r²SCAN+rVV10 with HSE06 band edges run on Se8Sn3Te [No. 166], Co_Sn center finished: transition level above valence band (0/-1) = 0.17 eV, transition level below conduction band (0/-1) = 0.13 eV
r²SCAN+rVV10 with HSE06 band edges run on AgInMg2Se4 [No. 121], Sr_Ag center finished: transition level above valence band (+1/0) = 2.18 eV, transition level below conduction band (+1/0) = 0.04 eV
PBE0 run on c-BN, nearest-neighbor V_N–S_N pair (remark: S_N–v_N(0) can rearrange into a lower defect; S_N–v_N can rearrange into a lower defect) finished: transition level above valence band (+1/0) = 3.95 eV
DFT-HSE06 run on AgLa3Se7Si [No. 173], F_Se center, on the 2b lattice site, (x, y, z) = (1/3, 2/3, 0.24) finished: transition level above valence band (+1/-1) = 1.97 eV, transition level below conduction band (+1/-1) = 0.39 eV
DD-RSH-CAM run on AgGaHg2S4 [No. 121], La_Hg center finished: transition level above valence band (+1/0) = 1.52 eV, transition level below conduction band (+1/0) = 0.00 eV
r²SCAN with HSE06 band edges run on B6P [No. 166], O_P center finished: transition level above valence band (+1/0) = 0.46 eV, transition level below conduction band (+1/0) = 2.76 eV, transition level above valence band (0/-1) = 2.24 eV, transition level below conduction band (0/-1) = 0.98 eV
r²SCAN+rVV10 with HSE06 band edges run on In2SeTe3Zn [No. 1], N_Te center, site at 0.39 0.36 0.73, multiplicity 1, Wyckoff letter a (remark: further charges may be stable) finished: transition level above valence band (0/-1) = 0.38 eV, transition level below conduction band (0/-1) = 1.26 eV
DFT-HSE06 run on SrTeSe2 [Pm], Cl on Se's site, site 2c at 0.51 0.25 0.14 finished: transition level above valence band (+1/0) = 0.94 eV, transition level below conduction band (+1/0) = 0.00 eV
DFT-r2SCAN run on cubic O3Sc2 [No. 206], nearest-neighbor V_Sc–Si_Sc pair (remark: the host may rearrange around Si_Sc–v_Sc(+1)) finished: transition level above valence band (+1/-2) = 0.99 eV
r²SCAN with HSE06 band edges run on spinel MgSc2Se4, Se_i center finished: transition level above valence band (+2/+1) = 0.13 eV, transition level below conduction band (+2/+1) = 1.90 eV, transition level above valence band (+1/0) = 0.23 eV, transition level below conduction band (+1/0) = 1.81 eV
DFT-r2SCAN run on anatase O2Ti, nearest-neighbor V_Ti–F_O pair (remark: the host may rearrange around F_O–v_Ti(+1)) finished: transition level above valence band (+1/-3) = 0.99 eV
DFT-HSE06 run on Ca2FN [No. 227], V_Ca center finished: transition level above valence band (+4/+3) = 0.75 eV, transition level below conduction band (+4/+3) = 2.25 eV, transition level above valence band (+1/-1) = 1.09 eV, transition level below conduction band (+1/-1) = 1.90 eV, transition level above valence band (-1/-2) = 1.36 eV, transition level below conduction band (-1/-2) = 1.64 eV
r²SCAN+rVV10 with HSE06 band edges run on ZnSiSb2 [I-42d], Tm on Zn's site (remark: 4f levels left out) finished: transition level above valence band (+1/0) = 0.74 eV, transition level above valence band (0/-1) = 0.80 eV, transition level below conduction band (0/-1) = 0.38 eV
PBE0 run on baddeleyite-type HfO2, nearest-neighbor Li_i–C_O pair (remark: C_O–Li_i(+5) may not be converged) finished: transition level above valence band (+5/+1) = 3.01 eV
DFT-HSE06 run on AgCdInSe3 [No. 8], Sn_In center finished: transition level above valence band (+1/0) = 0.73 eV, transition level below conduction band (+1/0) = 0.01 eV
DFT-HSE06 run on orthorhombic SrSnO3 [Pnma], interstitial Sn (remark: further charges may be stable) finished: transition level above valence band (+4/+2) = 2.20 eV, transition level below conduction band (+4/+2) = 1.34 eV, transition level above valence band (+2/+1) = 3.46 eV, transition level below conduction band (+2/+1) = 0.08 eV, transition level above valence band (+1/0) = 3.51 eV, transition level below conduction band (+1/0) = 0.02 eV
DFT-HSE06 run on As3Mg2PSi2 [No. 5], Ni_Mg center finished: transition level above valence band (0/-1) = 1.13 eV, transition level below conduction band (0/-1) = 0.71 eV
DFT-HSE06 run on Li2NbO6Ta [No. 146], Li_Ta center (remark: further charges may be stable) finished: transition level above valence band (+3/+1) = 0.81 eV, transition level below conduction band (+3/+1) = 4.34 eV, transition level above valence band (+1/0) = 1.73 eV, transition level below conduction band (+1/0) = 3.42 eV, transition level above valence band (0/-4) = 2.10 eV, transition level below conduction band (0/-4) = 3.05 eV
DFT-HSE06 run on CaGe4O9 [C2], F on O's site, site 4c at 0.22 0.67 0.4 finished: transition level above valence band (+1/-1) = 3.93 eV, transition level below conduction band (+1/-1) = 1.24 eV
DFT-HSE06 run on Ge2P2S6 [No. 7], Se_S center, site at 0.2 0.07 0.34, multiplicity 2, Wyckoff letter a finished: transition level above valence band (+2/0) = 0.36 eV, transition level below conduction band (+2/0) = 2.53 eV, transition level above valence band (0/-2) = 2.21 eV, transition level below conduction band (0/-2) = 0.69 eV
r²SCAN+rVV10 with HSE06 band edges run on AgBaScSeTe2 [No. 63], V_Te center (remark: further charges may be stable; By its imaginary polar vibration the perfect crystal would distort at 0 K, and these numbers are for the undistorted form) finished: transition level above valence band (+2/+1) = 0.52 eV, transition level below conduction band (+2/+1) = 0.72 eV, transition level above valence band (+1/0) = 0.54 eV, transition level below conduction band (+1/0) = 0.70 eV
r²SCAN with HSE06 band edges run on ceria (CeO2) [Fm-3m], interstitial Cr (remark: further charges may be stable) finished: transition level above valence band (+3/+2) = 2.37 eV, transition level below conduction band (+3/+2) = 1.14 eV
DFT-HSE06 run on Ag2In2Se3Te [No. 5], Gd_Ag center (remark: further charges may be stable; 4f levels left out) finished: transition level above valence band (+2/+1) = 0.88 eV, transition level below conduction band (+2/+1) = 0.04 eV, transition level above valence band (+1/0) = 0.92 eV, transition level below conduction band (+1/0) = 0.01 eV
DFT-HSE06 run on SrZrO3 [Pnma], Nb on Zr's site finished: transition level above valence band (+1/0) = 4.22 eV, transition level below conduction band (+1/0) = 1.09 eV, transition level above valence band (0/-1) = 4.68 eV, transition level below conduction band (0/-1) = 0.63 eV, transition level above valence band (-1/-2) = 5.14 eV, transition level below conduction band (-1/-2) = 0.17 eV
r²SCAN with HSE06 band edges run on Ba2Bi2O5 [No. 14], O_i center (remark: further charges may be stable) finished: transition level above valence band (0/-2) = 1.42 eV, transition level below conduction band (0/-2) = 1.52 eV
DD-RSH-CAM run on InS3Sb [No. 62], Sn_In center (remark: further charges may be stable) finished: transition level above valence band (+1/-1) = 1.99 eV, transition level below conduction band (+1/-1) = 0.25 eV
r²SCAN with HSE06 band edges run on CaMgO7P2 [No. 2], V_O center, atomic position 2i: 0.37, 0.1, 0.66 (remark: further charges may be stable) finished: transition level above valence band (+2/0) = 2.78 eV, transition level below conduction band (+2/0) = 4.43 eV
DFT-HSE06 run on Lu2Ti4O11 [C2/c], Al on Ti's site, site 8f at 0.03 0.48 0.4 (remark: further charges may be stable) finished: transition level above valence band (+2/+1) = 0.65 eV, transition level below conduction band (+2/+1) = 4.15 eV, transition level above valence band (+1/-1) = 1.10 eV, transition level below conduction band (+1/-1) = 3.71 eV
r²SCAN with HSE06 band edges run on Li4P2Sr [No. 166], O_P center finished: transition level above valence band (+1/0) = 1.62 eV, transition level below conduction band (+1/0) = 0.03 eV
r²SCAN with HSE06 band edges run on Dy2OS2 [No. 62], Dy_i center (remark: 4f levels left out) finished: transition level above valence band (+3/+2) = 2.12 eV, transition level below conduction band (+3/+2) = 1.01 eV, transition level above valence band (+2/+1) = 2.69 eV, transition level below conduction band (+2/+1) = 0.44 eV, transition level above valence band (+1/0) = 3.00 eV, transition level below conduction band (+1/0) = 0.13 eV
DFT-HSE06 run on diamond cubic Si, nearest-neighbor Fe_i–Ga_Si pair finished: transition level above valence band (+1/0) = 0.23 eV, transition level below conduction band (+1/0) = 0.92 eV
DFT-HSE06 run on Cu4CdZnSn2S8 [P-42m], Cu vacancy finished: transition level above valence band (0/-1) = 0.06 eV, transition level below conduction band (0/-1) = 1.07 eV